{"formula": "MgZn2Br6·6H2O", "sg": "Immm", "xc": "r²SCAN+rVV10", "cell volume V [Å³]": 817.0, "number of formula units Z": 2}
{"formula": "SnCdS2", "sg": "P4mm", "xc": "rev-vdW-DF2", "cell volume V (Z = 1) [Å³]": 97.55}
{"formula": "Cs8AuTl3In5Ga3", "sg": "R3c", "xc": "r²SCAN+rVV10", "cell volume V (hexagonal axes, 120 atoms) [Å³]": 4886}
{"formula": "elemental silicon", "sg": "C2/m", "xc": "GFN1-xTB (tight binding)", "cell volume V (16 atoms) [Å³]": 365.7, "volume per atom [Å³]": 22.85}